[DFT-HSE06] amorphous SnO2, interstitial O (remark: this method missed its lab check; a learned potential made the glass; often inside a band): 1σ site-to-site variation in the vertical trap level above EV, charge state change -1 to -2 = 0.13 eV
[DFT-HSE06] amorphous Al2O3, Cd on Al's site (remark: this method missed its lab check; a learned potential made the glass; only 2 of 6 sites gave a value): 1σ site-to-site variation in the vertical trap level above EV, charge state change -1 to 0 = 0.25 eV
[DFT-HSE06] glassy indium-gallium-zinc-oxygen (14.3 at.% In, 14.3 at.% Ga, 14.3 at.% Zn and 57.1 at.% O), Cuᵢ (remark: this method missed its lab check; a learned potential made the glass; only 2 of 6 sites gave a value): 1σ site-to-site variation in the vertical trap level above EV, charge state change +2 to +3 = 0.05 eV, 1σ site-to-site variation in the vertical trap level above EV, charge state change +2 to +1 = 0.02 eV
[DFT-HSE06] glassy aluminum-hafnium-oxygen (25 at.% Al, 12.5 at.% Hf and 62.5 at.% O), Cu_Hf (remark: this method missed its lab check; a learned potential made the glass; often inside a band): 1σ site-to-site variation in the vertical trap level above EV, charge state change -2 to -3 = 0.33 eV
[DFT-HSE06] glassy hafnium-oxygen (33.3 at.% Hf and 66.7 at.% O), W_Hf (remark: this method missed its lab check; a learned potential made the glass): 1σ site-to-site variation in the vertical trap level above EV, charge state change +2 to +1 = 0.26 eV, 1σ site-to-site variation in the vertical trap level above EV, charge state change +1 to +2 = 0.17 eV, 1σ site-to-site variation in the vertical trap level above EV, charge state change +1 to 0 = 0.26 eV, 1σ site-to-site variation in the vertical trap level above EV, charge state change 0 to +1 = 0.26 eV, 1σ site-to-site variation in the vertical trap level above EV, charge state change -1 to 0 = 0.23 eV
[DFT-HSE06] glassy silicon-oxygen (33.3 at.% Si and 66.7 at.% O), As_O (remark: this method missed its lab check; a learned potential made the glass; HSE06 spreads holes too much in silica): 1σ site-to-site variation in the vertical trap level above EV, charge state change +1 to 0 = 0.75 eV, 1σ site-to-site variation in the vertical trap level above EV, charge state change 0 to +1 = 0.13 eV, 1σ site-to-site variation in the vertical trap level above EV, charge state change 0 to -1 = 0.07 eV, 1σ site-to-site variation in the vertical trap level above EV, charge state change -1 to 0 = 0.23 eV